First-principles data

| compound | space group | method | remark | calculated bandgap [eV] |
|---|---|---|---|---|
| WHoO₄Br | P-1, No. 2 | r2SCAN | 4f levels left out | 2.85 |
| thallium pyrovanadate | P-3m1, No. 164 | r2SCAN | - | 2.66 |